Calculated properties

Compound; Space group; Method; Bulk over shear modulus; Longitudinal sound speed [km/s]; Transverse sound speed [km/s]; Mean sound speed [km/s]; Debye temperature [K]; Minimum lattice thermal conductivity [W/(m K)]
CrP3O9; P21/c, No. 14; r2SCAN+U; 1.33; 6.63; 4.06; 4.49; 545; 1.4